Compound  Space group  Case  Method  Remark  Result
Ni47VGe16  I4/mmm  -  r2SCAN  -  bulk modulus 213 GPa
V3S4Se2  P3m1  -  LDA  doubtful: it includes the strain energy of another functional's geometry  energy of formation -0.91 eV per atom
HoTe3  Cmcm  -  r2SCAN  -  superconducting temperature at other mu star without 4f moments (0.10) 2.5 K; superconducting temperature at other mu star without 4f moments (0.16) 1.1 K
ZrCs2Br4Cl2  C2/m  -  r2SCAN+rVV10 shifted to the HSE06 gap  -  refractive index at 589 nm (at 40° from a) 1.90; refractive index at 589 nm (at 38° from c) 1.96; refractive index at 589 nm (along b) 1.97
SnIn3Pt12  P4/mmm  -  r2SCAN  -  calculated band gap with spin-orbit coupling 0.00 eV
Sc8C3OSe3  R-3m  -  r2SCAN  -  colour CIELAB (L*) 65; colour CIELAB (a*) -1; colour CIELAB (b*) -2; colour CIELAB (C*) 2
PtIrCo2Zr8  P4212  periodic 2/2 multilayer  PET-OMat-S (machine-learned potential)  -  bulk modulus 121 GPa
TiCu3S4  P-43m  -  r2SCAN  -  nearest neighbours (Ti–S) 2.27 Å; nearest neighbours (Cu–S) 2.33 Å
pertechnetyl fluoride (TcO3F)  P21/c  -  r2SCAN+rVV10  -  electrons per atom (filled shells, Tc 4d) 4.2; band centre from the valence band top (filled shells, Tc 4d) -4.36 eV; electrons per atom (filled shells, O 2p) 4.5; band centre from the valence band top (filled shells, O 2p) -2.02 eV; electrons per atom (filled shells, F 2p) 5.6; band centre from the valence band top (filled shells, F 2p) -3.09 eV
BaNi3V2O8(OH)2  R-3m  -  r2SCAN+U  -  distance to the next valence band of its spin 0.14 eV
InTb2Ge2  P4/mbm  -  linear response in r2SCAN  -  electron-phonon coupling λ 0.59
NdGa3(BO3)4  R32  Co on Ga's site, in the growth that favours it most  r2SCAN with HSE06 band edges  -  formation energy with Fermi level in mid gap 0.37 eV